Calculated properties

As1 Cd2 P3 Sn2 (C2), temp. 600 K
functional: r2SCAN+rVV10
phonon frequency below which 50% of the heat is carried for a grain size of 100 nm: 44 cm-1
phonon frequency below which 90% of the heat is carried for a grain size of 100 nm: 110 cm-1

Ba3 Ga1 N3 (P63/m), temp. 300 K
functional: r2SCAN
phonon frequency below which 50% of the heat is carried for a grain size of 100 nm: 48 cm-1
phonon frequency below which 90% of the heat is carried for a grain size of 100 nm: 223 cm-1

Ge3 S12 Sm4 (R3c), temp. 300 K
functional: r2SCAN
phonon frequency below which 50% of the heat is carried for a grain size of 100 nm: 39 cm-1
phonon frequency below which 90% of the heat is carried for a grain size of 100 nm: 133 cm-1

Sr3SmRhO6 (R-3c), at 600 K
functional: r2SCAN
phonon frequency below which 50% of the heat is carried for a grain size of 100 nm: 76 cm-1
phonon frequency below which 90% of the heat is carried for a grain size of 100 nm: 205 cm-1

Ba1 Co1 O8 V2 (P-3), temp. 300 K
functional: r2SCAN+U
phonon frequency below which 50% of the heat is carried for a grain size of 100 nm: 86 cm-1
phonon frequency below which 90% of the heat is carried for a grain size of 100 nm: 391 cm-1

Co1 Ga1 La2 O6 (R-3), temp. 600 K
functional: r2SCAN+U
phonon frequency below which 50% of the heat is carried for a grain size of 100 nm: 105 cm-1
phonon frequency below which 90% of the heat is carried for a grain size of 100 nm: 397 cm-1

Mg1 Ni4 O8 (R-3m), temp. 300 K
functional: r2SCAN+U
phonon frequency below which 50% of the heat is carried for a grain size of 100 nm: 131 cm-1
phonon frequency below which 90% of the heat is carried for a grain size of 100 nm: 339 cm-1

farringtonite (Mg3(PO4)2), temp. 300 K
functional: r2SCAN
phonon frequency below which 50% of the heat is carried for a grain size of 100 nm: 104 cm-1
phonon frequency below which 90% of the heat is carried for a grain size of 100 nm: 220 cm-1

Nd1 O12 P4 Rb1 (C2/c), temp. 600 K
functional: r2SCAN
phonon frequency below which 50% of the heat is carried for a grain size of 100 nm: 56 cm-1
phonon frequency below which 90% of the heat is carried for a grain size of 100 nm: 573 cm-1

N2 Sn1 (Pa-3), temp. 300 K
functional: r2SCAN
phonon frequency below which 50% of the heat is carried for a grain size of 100 nm: 141 cm-1
phonon frequency below which 90% of the heat is carried for a grain size of 100 nm: 239 cm-1

Se4 Sn1 Zr1 (Imm2), temp. 300 K
functional: r2SCAN+rVV10
phonon frequency below which 50% of the heat is carried for a grain size of 100 nm: 46 cm-1
phonon frequency below which 90% of the heat is carried for a grain size of 100 nm: 88 cm-1

O1 Sb1 Se1 (C2), temp. 600 K
functional: r2SCAN+rVV10
phonon frequency below which 50% of the heat is carried for a grain size of 100 nm: 44 cm-1
phonon frequency below which 90% of the heat is carried for a grain size of 100 nm: 231 cm-1

NiCN2 (P63/mmc), at 600 K
functional: r2SCAN
phonon frequency below which 50% of the heat is carried for a grain size of 100 nm: 126 cm-1
phonon frequency below which 90% of the heat is carried for a grain size of 100 nm: 230 cm-1

NaGe2VO6 (C2/c), at 300 K
functional: r2SCAN+U
phonon frequency below which 50% of the heat is carried for a grain size of 100 nm: 90 cm-1
phonon frequency below which 90% of the heat is carried for a grain size of 100 nm: 238 cm-1

melanothallite (Cu2OCl2), temp. 600 K
functional: r2SCAN
phonon frequency below which 50% of the heat is carried for a grain size of 100 nm: 54 cm-1
phonon frequency below which 90% of the heat is carried for a grain size of 100 nm: 198 cm-1

Ga2 N4 Sr5 (Cmce), temp. 600 K
functional: r2SCAN
phonon frequency below which 50% of the heat is carried for a grain size of 100 nm: 50 cm-1
phonon frequency below which 90% of the heat is carried for a grain size of 100 nm: 152 cm-1